Computed values

## Pd₂PtAu₃ (space group P1̄)
r2SCAN meta-GGA results
energy of formation: -0.06 eV/atom

## Co₂MnAl₄ (space group I4mm)
r2SCAN meta-GGA results
remark: not the ground state; doubtful
energy of formation: -0.12 eV/atom